Simulation summary

Formula; Space group; Case; Theory; Remark; Highest optical phonon frequency at Γ [cm⁻¹]
Ca2ZrO2Se2; I4/mmm; -; SevenNet-0 (machine-learned potential); without LO-TO splitting; 445
B4PAs2Sb; R3m; +1% biaxial strain in the (11-20) plane; SevenNet-l3i5 (machine-learned potential); without LO-TO splitting; 716
HgMgS₄Zn₂; R3m; -; r2SCAN; without LO-TO splitting; 383
LaO₃V; Imma; -; r²SCAN+U; "has imaginary modes; without LO-TO splitting"; 685
HgS₂Sn; P3m1; -; HSE06; without LO-TO splitting; 359
O₈Pt₃Sr₂; C2/m; -; r2SCAN; without LO-TO splitting; 652
Y2Fe2CSi2; C2/m; at 1.5 GPa; PET-OMat-S (machine-learned potential); without LO-TO splitting; 871
BaHfLi₂SSe₃; Cm; -; r2SCAN; without LO-TO splitting; 361